Computed values

Formula; Space group; Theory; Remark; Result
Sb8Se9S3; P-1, no. 2; r2SCAN+rVV10; -; "cell volume V 1087 Å³; number of formula units Z 2; volume per atom 27.18 Å³"
TlSrWNbO6; F-43m, no. 216; SevenNet-l3i5 (machine-learned potential); -; cell volume V (Z = 4) 554.9 Å³
Ti3Ag2NiGaAl2; Amm2; DFT (PBEsol); -; "cell volume V 275.0 Å³; number of formula units Z 2"
Cs2Sn2Se2S3; P-43m, no. 215; r2SCAN+rVV10; -; "cell volume V 742.5 Å³; number of formula units Z 2"
Mg2Cd4S5Se; Pmm2, no. 25; hybrid DFT (HSE06); -; "cell volume V 239.0 Å³; number of atoms in the cell 12"
2H-GaAs; -; GFN1-xTB (tight binding); -; cell volume V (Z = 2) 96.32 Å³
Ba2MgRh; R3m, no. 160; DFT (r2SCAN); -; cell volume V (hexagonal axes, 12 atoms) 483.2 Å³
Mg2LiAlSe4; Cm, no. 8; MACE-MPA-0 (machine-learned potential); -; "cell volume V 408.3 Å³; number of formula units Z 2; volume per atom 25.52 Å³"
Si8Sb6As8Te9; P312, no. 149; rev-vdW-DF2; -; "cell volume V 895.0 Å³; number of formula units Z 1"
zircon-type ScVO4; I41/amd, no. 141; PET-MAD-S 1.6 (machine-learned potential); -; "cell volume V 282.2 Å³; number of atoms in the cell 24"
In4GeO4; Cmc21, no. 36; DFT (r2SCAN); -; "cell volume V 798.2 Å³; number of formula units Z 4"
Ba2AuCu; P4/mmm, no. 123; r2SCAN+D3(BJ); -; "cell volume V (Z = 1) 122.5 Å³; volume per atom 30.62 Å³"
MnFePd2; I-4m2, no. 119; PET-OMat-S (machine-learned potential); -; cell volume V (Z = 2) 115.4 Å³
SrCuMnTe3; P21/m, no. 11; MACE-MPA-0 (machine-learned potential); -; cell volume V (12 atoms) 337.5 Å³
MgMo5Se8; F-43m, no. 216; hybrid DFT (HSE06); -; "cell volume V 1189 Å³; number of formula units Z 4"
CrF3; P42/mnm; r2SCAN+U; -; "cell volume V (Z = 4) 188.2 Å³; volume per atom 11.76 Å³"
CuIr; P4/mmm, no. 123; PET-OMAD-S (machine-learned potential); -; "cell volume V 25.71 Å³; number of atoms in the cell 2"
MnSc3N4; Cmmm, no. 65; DFT (r2SCAN); -; "cell volume V 174.4 Å³; number of formula units Z 2; volume per atom 10.90 Å³"
In3Ga2Al3N8; Cm, no. 8; vdW-DF; -; "cell volume V 428.5 Å³; number of formula units Z 2"
Ti4InGa; C2/m, no. 12; SevenNet-0 (machine-learned potential); doubtful: it relaxed to a cell whose proportions differ from the given one's by over 8%; "cell volume V 210.9 Å³; number of atoms in the cell 12"
BaSr5SPo3Te2; Cm, no. 8; PET-MAD-S 1.6 (machine-learned potential); -; "cell volume V 902.3 Å³; number of atoms in the cell 24; volume per atom 37.60 Å³"
ZrNb2C; Cmmm, no. 65; PET-OMat-S (machine-learned potential); -; "cell volume V 132.2 Å³; number of formula units Z 2"
LaV2Al20; Fd-3m, no. 227; optB86b-vdW; -; "cell volume V 3086 Å³; number of formula units Z 8"
In2TeS; Pmn21, no. 31; PET-MAD-S 1.6 (machine-learned potential); -; "cell volume V 234.5 Å³; number of atoms in the cell 8; volume per atom 29.31 Å³"
NaMgVO4; Pnma, no. 62; DFT (r2SCAN); -; "cell volume V 329.6 Å³; number of atoms in the cell 28"
RbAuSeS; Cmmm, no. 65; r2SCAN+rVV10; -; cell volume V (16 atoms) 438.2 Å³
L12 HfRh3; -; DFT (r2SCAN); -; "cell volume V 60.02 Å³; number of atoms in the cell 4"
bcc Mo; -; DFT (PBE); -; cell volume V (2 atoms) 31.82 Å³
Tl2NiMnBr6; P21/c, no. 14; r2SCAN+U+rVV10; -; cell volume V (20 atoms) 547.2 Å³
Cr2SSe; P4mm, no. 99; PBE+D3(BJ); -; "cell volume V 68.18 Å³; number of formula units Z 1; volume per atom 17.04 Å³"
MgPb2; P63/mmc, no. 194; rev-vdW-DF2; -; cell volume V (6 atoms) 170.6 Å³
KRbRuO2Cl4; I-4m2, no. 119; DFT (PBEsol); -; cell volume V (Z = 2) 439.1 Å³